r²SCAN run on NiRh6Zn (C2/m, No. 12) finished: d ln μ/d ln V of the magnetic moment μ = 2.19, bulk modulus (K) = 245 GPa
r²SCAN run on delafossite copper indium oxide finished: Cu root mean square displacement (1D RMSD) at 298 K = 0.113 Å, In root mean square displacement (1D RMSD) at 298 K = 0.075 Å, O root mean square displacement (1D RMSD) at 298 K = 0.081 Å